First-principles data

## SnGe₂Br₆ (P3̄m1, no. 164)
r2SCAN+rVV10 shifted to the HSE06 gap results
n∞: 2.39
high-frequency dielectric constant: 5.71
n at 589 nm: 2.55
birefringence Δn at long wavelengths: 0.075
Δn(589 nm): 0.088
direct-transition absorption onset at α = 1 × 10⁴ cm⁻¹: 3.19 eV

## Cs₂UI₅Br (Cm, no. 8)
r2SCAN+U shifted to the HSE06 gap results
n∞: 1.89
high-frequency dielectric constant: 3.57
n at 589 nm: 1.96
birefringence Δn at long wavelengths: 0.014
Δn(589 nm): 0.017
direct-transition absorption onset at α = 1 × 10⁴ cm⁻¹: 2.84 eV

## Na₂BiAuCl₆ (sodium bismuth gold chloride) (P1, no. 1)
r2SCAN+rVV10 shifted to the HSE06 gap results
n∞: 1.90
high-frequency dielectric constant: 3.61
n at 589 nm: 1.96
birefringence Δn at long wavelengths: 0.101
Δn(589 nm): 0.108
constringence: 23

## half-Heusler HfCoBi (F4̄3m, no. 216)
r2SCAN shifted to the HSE06 gap results
n∞: 4.13
high-frequency dielectric constant: 17.1
n at 589 nm: 5.56
direct-transition absorption onset at α = 1 × 10⁴ cm⁻¹: 1.94 eV
calculated optical absorption onset relative to Eg: 0.72 eV
direct-transition absorption onset at α = 10 × 10⁴ cm⁻¹: 1.97 eV

## Rb2Re3S6 (C2/c)
r2SCAN shifted to the HSE06 gap results
n∞: 2.74
high-frequency dielectric constant: 7.53
n at 589 nm: 3.06
birefringence Δn at long wavelengths: 0.072
Δn(589 nm): 0.158
direct-transition absorption onset at α = 1 × 10⁴ cm⁻¹: 2.45 eV

## K₃In₃RuO₈ (potassium indium ruthenium oxide) (R3̄m, no. 166)
r2SCAN shifted to the HSE06 gap results
n∞: 1.97
high-frequency dielectric constant: 3.87
n at 589 nm: 1.76
birefringence Δn at long wavelengths: 0.193
Δn(589 nm): 0.082
direct-transition absorption onset at α = 1 × 10⁴ cm⁻¹: 1.88 eV

## Sr₂GeSe₃ (C2/c, no. 15)
r2SCAN+rVV10 shifted to the HSE06 gap results
n∞: 2.61
high-frequency dielectric constant: 6.80
n at 589 nm: 2.86
birefringence Δn at long wavelengths: 0.137
Δn(589 nm): 0.165
constringence: 7.4

## Rb₂AuI (rubidium gold iodide) (R3̄m, no. 166)
r2SCAN+rVV10 shifted to the HSE06 gap results
n∞: 1.90
high-frequency dielectric constant: 3.61
n at 589 nm: 2.00
birefringence Δn at long wavelengths: 0.005
Δn(589 nm): 0.016
constringence: 11

## Ca4Bi2S (I4/mmm)
r2SCAN+rVV10 shifted to the HSE06 gap results
n∞: 3.17
high-frequency dielectric constant: 10.0
n at 589 nm: 3.79
birefringence Δn at long wavelengths: 0.202
Δn(589 nm): 0.096
direct-transition absorption onset at α = 1 × 10⁴ cm⁻¹: 1.35 eV

## La₂TiNbN₅ (lanthanum titanium niobium nitride) (Cmc2₁, no. 36)
r2SCAN shifted to the HSE06 gap results
n∞: 3.01
high-frequency dielectric constant: 9.07
n at 589 nm: 3.37
birefringence Δn at long wavelengths: 0.256
Δn(589 nm): 0.427
direct-transition absorption onset at α = 1 × 10⁴ cm⁻¹: 1.51 eV

## SrIrIO6 (P312)
r2SCAN shifted to the HSE06 gap results
n∞: 2.29
high-frequency dielectric constant: 5.23
n at 589 nm: 2.66
birefringence Δn at long wavelengths: 0.515
Δn(589 nm): 0.961
direct-transition absorption onset at α = 1 × 10⁴ cm⁻¹: 2.58 eV

## Ga₂TeS₄ (I4/m, no. 87)
r2SCAN+rVV10 shifted to the HSE06 gap results
n∞: 2.72
high-frequency dielectric constant: 7.40
n at 589 nm: 2.96
birefringence Δn at long wavelengths: 0.476
Δn(589 nm): 0.657
constringence: 8.6

## Ac₂NiCoO₆ (actinium nickel cobalt oxide) (R3̄, no. 148)
r2SCAN+U shifted to the HSE06 gap results
n∞: 3.03
high-frequency dielectric constant: 9.18
n at 589 nm: 2.83
birefringence Δn at long wavelengths: 0.006
Δn(589 nm): 0.018
direct-transition absorption onset at α = 1 × 10⁴ cm⁻¹: 1.78 eV

## In₂GaF₅ (indium gallium fluoride) (I4mm, no. 107)
r2SCAN+rVV10 shifted to the HSE06 gap results
n∞: 1.81
high-frequency dielectric constant: 3.26
n at 589 nm: 1.89
birefringence Δn at long wavelengths: 0.064
Δn(589 nm): 0.088
constringence: 13

## CdIn2F4 (I4/mmm)
r2SCAN+rVV10 shifted to the HSE06 gap results
n∞: 2.62
high-frequency dielectric constant: 6.84
n at 589 nm: 3.41
birefringence Δn at long wavelengths: 0.431
Δn(589 nm): 0.431
direct-transition absorption onset at α = 1 × 10⁴ cm⁻¹: 1.97 eV

## PtSiSb (P2₁/c, no. 14)
r2SCAN shifted to the HSE06 gap results
n∞: 4.92
high-frequency dielectric constant: 24.2
n at 589 nm: 4.77
birefringence Δn at long wavelengths: 0.465
Δn(589 nm): 0.650
direct-transition absorption onset at α = 1 × 10⁴ cm⁻¹: 0.81 eV